formula & symmetry & case & method & remark & result & measured \\
\hline
CaZnSn & Pnma & (001) surface, 11.9 Å film & GGA-PBEsol & - & surface energy 0.95 J/m² & - \\
tetragonal ordered Mg₀.₅Cd₀.₅O & I4̄2d & - & TPSS & doubtful: it includes the strain energy of another functional's geometry & formation energy -1.83 eV per atom & - \\
monoclinic Y₄Co₅Ru & C2 & double counting: fixed, bands: r2scan, kelvin: 600 & r2SCAN+DMFT at 600 K with a fixed double counting, paramagnetic & - & paramagnet's gap by DMFT 0.0 eV; paramagnet's largest lasting local moment along one axis by DMFT 0.56 μB; largest instantaneous local moment along one axis by DMFT 1.52 μB & - \\
monoclinic Cu₃POSe₃ & Cm & - & r²SCAN & signs depend on the cell's orientation & second-harmonic coefficient (d13) 94.5 pm/V; second-harmonic coefficient (d11) 57.3 pm/V; second-harmonic coefficient (d32) 29.3 pm/V; second-harmonic coefficient (d33) 19.0 pm/V; second-harmonic coefficient (d31) 18.5 pm/V; second-harmonic coefficient (d12) -4.14 pm/V & - \\
Eu2AuGe3 & Fmmm & - & r²SCAN & - & absorption of a small sphere in water (400 to 700 nm) 14 μm²/μm³; absorption of a small sphere in water (700 to 1350 nm) 6.6 μm²/μm³ & - \\
orthorhombic Na₂AuBi & Cmcm & - & r2SCAN with spin–orbit coupling & - & valence spin splitting 0.00 meV; valence spin splitting coefficient α 0.00 eV Å; conduction spin splitting 0.00 meV; conduction spin splitting coefficient α 0.00 eV Å & - \\
orthorhombic MgCoGa & Imma & - & r²SCAN & - & states at the Fermi level per eV per atom of its element (Co 3d) 0.69; states at the Fermi level per eV per atom of its element (Ga 4s) 0.032; states at the Fermi level per eV per atom of its element (Ga 4p) 0.26 & - \\
rhombohedral magnesium selenide & R3m & uniaxial [11̄00] strain of +3% & DFT-LDA & - & mean electronic relative permittivity 4.782; long-wavelength refractive index (mean over directions) 2.187 & unstrained MgSe (phase not stated): refractive index = 2.44 (at 589 nm); unstrained MgSe (rock-salt, Fm-3m): electronic permittivity = 5.95 \\